First-principles data

r2SCAN run on Ti6IrGa5 (Immm) finished: number of electrons in occupied 3d states per Ti atom = 2.9, E_F-referenced center of mass of the occupied Ti 3d partial DOS = -1.69 eV, number of electrons in occupied 5d states per Ir atom = 7.9, E_F-referenced center of mass of the occupied Ir 5d partial DOS = -3.45 eV, number of electrons in occupied 4s states per Ga atom = 1.1, E_F-referenced center of mass of the occupied Ga 4s partial DOS = -7.11 eV
r²SCAN+U run on MnNbVO6 (Pca21) finished: number of electrons in occupied 2p states per O atom = 4.9, barycentre of the filled part of the O 2p band referenced to the valence band edge E_v = -3.71 eV
r2SCAN run on Ba3Al2Ge4 (C2/m) finished: number of electrons in occupied 5p states per Ba atom = 5.9, E_F-referenced center of mass of the occupied Ba 5p partial DOS = -13.99 eV, number of electrons in occupied 3p states per Al atom = 2.1, E_F-referenced center of mass of the occupied Al 3p partial DOS = -4.12 eV, number of electrons in occupied 4s states per Ge atom = 1.5, E_F-referenced center of mass of the occupied Ge 4s partial DOS = -8.36 eV
r2SCAN run on BaYMgNbO6 (P1) finished: number of electrons in occupied 2p states per O atom = 5.1, barycentre of the filled part of the O 2p band referenced to the valence band edge E_v = -1.80 eV
r2SCAN run on Zr2OsPtBi2 (I-42d) finished: number of electrons in occupied 6s states per Bi atom = 1.6, barycentre of the filled part of the Bi 6s band referenced to the valence band edge E_v = -11.54 eV, number of electrons in occupied 6p states per Bi atom = 3.5, barycentre of the filled part of the Bi 6p band referenced to the valence band edge E_v = -3.38 eV
r²SCAN+rVV10 run on C12H8CoN4 (C2/c) finished: number of electrons in occupied 3d states per Co atom = 7.3, barycentre of the filled part of the Co 3d band referenced to the valence band edge E_v = -2.15 eV, number of electrons in occupied 2p states per C atom = 2.8, barycentre of the filled part of the C 2p band referenced to the valence band edge E_v = -5.30 eV, number of electrons in occupied 2p states per N atom = 3.5, barycentre of the filled part of the N 2p band referenced to the valence band edge E_v = -5.06 eV
r2SCAN run on Hf2CuGa3 (Cm) finished: number of electrons in occupied 4p states per Ga atom = 2.4, E_F-referenced center of mass of the occupied Ga 4p partial DOS = -3.57 eV
r²SCAN+U run on Ba2EuNpO6 (P-1) finished: number of electrons in occupied 5p states per Ba atom = 5.9, E_F-referenced center of mass of the occupied Ba 5p partial DOS = -13.11 eV, number of electrons in occupied 5d states per Eu atom = 1.1, E_F-referenced center of mass of the occupied Eu 5d partial DOS = -4.35 eV, number of electrons in occupied 4f states per Eu atom = 6.5, E_F-referenced center of mass of the occupied Eu 4f partial DOS = -0.73 eV
r2SCAN run on Cs2TcH9 (P-62m) finished: number of electrons in occupied 5p states per Cs atom = 6.0, barycentre of the filled part of the Cs 5p band referenced to the valence band edge E_v = -6.48 eV, number of electrons in occupied 4d states per Tc atom = 6.2, barycentre of the filled part of the Tc 4d band referenced to the valence band edge E_v = -1.18 eV, number of electrons in occupied 1s states per H atom = 1.2, barycentre of the filled part of the H 1s band referenced to the valence band edge E_v = -1.10 eV
r2SCAN run on TiCuGeSi (P4/nmm) finished: number of electrons in occupied 3d states per Ti atom = 3.1, E_F-referenced center of mass of the occupied Ti 3d partial DOS = -1.82 eV, number of electrons in occupied 3d states per Cu atom = 9.7, E_F-referenced center of mass of the occupied Cu 3d partial DOS = -3.41 eV, number of electrons in occupied 4s states per Ge atom = 1.5, E_F-referenced center of mass of the occupied Ge 4s partial DOS = -8.94 eV
r²SCAN+U run on Mn6O5F7 (Amm2) finished: number of electrons in occupied 3d states per Mn atom = 4.9, E_F-referenced center of mass of the occupied Mn 3d partial DOS = -4.13 eV, number of electrons in occupied 2p states per O atom = 5.1, E_F-referenced center of mass of the occupied O 2p partial DOS = -3.82 eV, number of electrons in occupied 2p states per F atom = 5.7, E_F-referenced center of mass of the occupied F 2p partial DOS = -5.80 eV
r2SCAN run on AgAsO4 (C2/c) finished: number of electrons in occupied 4d states per Ag atom = 9.0, barycentre of the filled part of the Ag 4d band referenced to the valence band edge E_v = -3.53 eV, number of electrons in occupied 4s states per As atom = 0.5, barycentre of the filled part of the As 4s band referenced to the valence band edge E_v = -8.48 eV, number of electrons in occupied 4p states per As atom = 1.2, barycentre of the filled part of the As 4p band referenced to the valence band edge E_v = -4.52 eV